{"compound": "tetragonal Ti₂ZnGa", "space_group": "P4/mmm, No. 123", "method": "r2SCAN meta-GGA", "nearest-neighbour Ga–Ga distance [Å]": 2.78, "nearest-neighbour Ti–Ti distance [Å]": 2.78, "nearest-neighbour Zn–Zn distance [Å]": 2.78}
{"compound": "monoclinic CaInTaO₅", "space_group": "C2/c, No. 15", "method": "r2SCAN meta-GGA", "nearest-neighbour bond length d(Ta–O) [Å]": 1.97, "nearest-neighbour bond length d(In–O) [Å]": 2.04, "nearest-neighbour bond length d(Ca–O) [Å]": 2.29}
{"compound": "monoclinic CsLu₃Cu₂Te₆", "space_group": "C2/m, No. 12", "method": "r²SCAN+rVV10", "nearest-neighbour bond length d(Cu–Te) [Å]": 2.58, "nearest-neighbour bond length d(Lu–Cu) [Å]": 2.87, "nearest-neighbour bond length d(Lu–Te) [Å]": 2.97, "nearest-neighbour bond length d(Cs–Te) [Å]": 3.96}
{"compound": "monoclinic SrMg₃Ag₉", "space_group": "C2/m, No. 12", "method": "r2SCAN meta-GGA", "nearest-neighbour bond length d(Mg–Ag) [Å]": 2.77, "nearest-neighbour Ag–Ag distance [Å]": 2.81, "nearest-neighbour bond length d(Sr–Ag) [Å]": 3.37}
{"compound": "Er2(SO4)3", "space_group": "Pbcn", "method": "r2SCAN meta-GGA", "nearest-neighbour bond length d(S–O) [Å]": 1.47, "nearest-neighbour bond length d(Er–O) [Å]": 2.19}
{"compound": "monoclinic CaY₂Se₄", "space_group": "P2/m, No. 10", "method": "r²SCAN+rVV10", "nearest-neighbour bond length d(Y–Se) [Å]": 2.82, "nearest-neighbour bond length d(Ca–Se) [Å]": 2.91}
{"compound": "Pt7InB2", "space_group": "C222", "method": "r2SCAN meta-GGA", "nearest-neighbour bond length d(Pt–B) [Å]": 2.12, "nearest-neighbour bond length d(Pt–In) [Å]": 2.78}
{"compound": "tetragonal ZrTa₂Al", "space_group": "P4mm, No. 99", "method": "r2SCAN meta-GGA", "nearest-neighbour Ta–Ta distance [Å]": 2.82, "nearest-neighbour bond length d(Ta–Al) [Å]": 2.84, "nearest-neighbour bond length d(Zr–Ta) [Å]": 2.96}
{"compound": "monoclinic Hf₂VSe₆", "space_group": "C2/m, No. 12", "method": "r²SCAN+rVV10", "nearest-neighbour bond length d(V–Se) [Å]": 2.55, "nearest-neighbour bond length d(Hf–Se) [Å]": 2.61}
{"compound": "BaZn2Al2", "space_group": "I4/mmm", "method": "r2SCAN meta-GGA", "nearest-neighbour bond length d(Zn–Al) [Å]": 2.66, "nearest-neighbour bond length d(Ba–Zn) [Å]": 3.39}
{"compound": "orthorhombic Ag₃TeS₄", "space_group": "Pmn2₁, No. 31", "method": "r²SCAN+rVV10", "nearest-neighbour bond length d(Te–S) [Å]": 2.40, "nearest-neighbour bond length d(Ag–S) [Å]": 2.46}
{"compound": "Li2Fe(SO4)2", "space_group": "P21/c", "method": "r²SCAN+U", "nearest-neighbour bond length d(S–O) [Å]": 1.46, "nearest-neighbour bond length d(Li–O) [Å]": 1.91, "nearest-neighbour bond length d(Fe–O) [Å]": 2.11}
{"compound": "MgTlBi", "space_group": "Pnma", "method": "r²SCAN+rVV10", "nearest-neighbour bond length d(Mg–Bi) [Å]": 2.92, "nearest-neighbour bond length d(Tl–Bi) [Å]": 3.42}
{"compound": "Tl4SiS4", "space_group": "Cc", "method": "r²SCAN+rVV10", "nearest-neighbour bond length d(Si–S) [Å]": 2.12, "nearest-neighbour bond length d(Tl–S) [Å]": 2.92}
{"compound": "perovskite KNiF₃", "space_group": "Pm-3m, No. 221", "method": "r²SCAN+U", "nearest-neighbour bond length d(Ni–F) [Å]": 2.01, "nearest-neighbour bond length d(K–F) [Å]": 2.84}
{"compound": "monoclinic C₈H₈S₄", "space_group": "P2₁/c, No. 14", "method": "r²SCAN+rVV10", "nearest-neighbour bond length d(C–H) [Å]": 1.09, "nearest-neighbour C–C distance [Å]": 1.37, "nearest-neighbour bond length d(C–S) [Å]": 1.66}
{"compound": "hexagonal ScTi₃Ga₃", "space_group": "P6₃/m, No. 176", "method": "r2SCAN meta-GGA", "nearest-neighbour bond length d(Ti–Ga) [Å]": 2.61, "nearest-neighbour bond length d(Sc–Ga) [Å]": 2.85}
{"compound": "sigma-Ni2P2O7", "space_group": "P21/c", "method": "r²SCAN+U", "nearest-neighbour bond length d(P–O) [Å]": 1.52, "nearest-neighbour bond length d(Ni–O) [Å]": 2.03}
{"compound": "orthorhombic Cu₂AlF₆", "space_group": "Pnnm, No. 58", "method": "r²SCAN+U", "nearest-neighbour bond length d(Al–F) [Å]": 1.81, "nearest-neighbour bond length d(Cu–F) [Å]": 1.99}
{"compound": "cubic HfTiV₄", "space_group": "F-43m, No. 216", "method": "r2SCAN meta-GGA", "nearest-neighbour V–V distance [Å]": 2.57, "nearest-neighbour bond length d(Hf–V) [Å]": 3.02, "nearest-neighbour bond length d(Ti–V) [Å]": 3.02}
{"compound": "SrCa2HgF8", "space_group": "Pmmm", "method": "r2SCAN meta-GGA", "nearest-neighbour bond length d(Ca–F) [Å]": 2.36, "nearest-neighbour bond length d(Hg–F) [Å]": 2.40, "nearest-neighbour bond length d(Sr–F) [Å]": 2.46}
{"compound": "tetragonal Mg₂Hf₂Ti", "space_group": "I4/mmm, No. 139", "method": "r2SCAN meta-GGA", "nearest-neighbour bond length d(Hf–Ti) [Å]": 2.98, "nearest-neighbour Mg–Mg distance [Å]": 3.02}
{"compound": "Tl2VF5", "space_group": "C2/c", "method": "r²SCAN+U", "nearest-neighbour bond length d(V–F) [Å]": 1.91, "nearest-neighbour bond length d(Tl–F) [Å]": 2.65}
{"compound": "monoclinic Ta₂Sb₅S₁₂", "space_group": "C2/m, No. 12", "method": "r²SCAN+rVV10", "nearest-neighbour bond length d(Ta–S) [Å]": 2.42, "nearest-neighbour bond length d(Sb–S) [Å]": 2.50}
{"compound": "monoclinic EuPdGe", "space_group": "P2₁/c, No. 14", "method": "r2SCAN meta-GGA", "nearest-neighbour bond length d(Pd–Ge) [Å]": 2.45, "nearest-neighbour bond length d(Eu–Pd) [Å]": 3.03}
{"compound": "monoclinic La₄N₂Se₃", "space_group": "C2/c, No. 15", "method": "r²SCAN+rVV10", "nearest-neighbour bond length d(La–N) [Å]": 2.35, "nearest-neighbour bond length d(La–Se) [Å]": 3.06}
{"compound": "orthorhombic La₆YIn₅", "space_group": "Cmmm, No. 65", "method": "r2SCAN meta-GGA", "nearest-neighbour bond length d(La–In) [Å]": 3.33, "nearest-neighbour bond length d(Y–In) [Å]": 3.49}
{"compound": "monoclinic NaGa(SO₄)₂", "space_group": "C2/m, No. 12", "method": "r2SCAN meta-GGA", "nearest-neighbour bond length d(S–O) [Å]": 1.44, "nearest-neighbour bond length d(Ga–O) [Å]": 1.92, "nearest-neighbour bond length d(Na–O) [Å]": 2.39}
{"compound": "PbCd2ZnF8", "space_group": "P2/m", "method": "r2SCAN meta-GGA", "nearest-neighbour bond length d(Zn–F) [Å]": 2.03, "nearest-neighbour bond length d(Cd–F) [Å]": 2.21, "nearest-neighbour bond length d(Pb–F) [Å]": 2.39}
{"compound": "triclinic GeAsP", "space_group": "P1, No. 1", "method": "r²SCAN+rVV10", "nearest-neighbour P–P distance [Å]": 2.22, "nearest-neighbour bond length d(As–P) [Å]": 2.32, "nearest-neighbour bond length d(Ge–P) [Å]": 2.35}
{"compound": "rhombohedral Na₂NiRh₃F₁₂", "space_group": "R-3m, No. 166", "method": "r²SCAN+U", "nearest-neighbour bond length d(Rh–F) [Å]": 1.99, "nearest-neighbour bond length d(Ni–F) [Å]": 2.00, "nearest-neighbour bond length d(Na–F) [Å]": 2.40}
{"compound": "ScZn2In", "space_group": "Ama2", "method": "r2SCAN meta-GGA", "nearest-neighbour Zn–Zn distance [Å]": 2.70, "nearest-neighbour bond length d(Zn–In) [Å]": 2.83, "nearest-neighbour bond length d(Sc–Zn) [Å]": 2.89}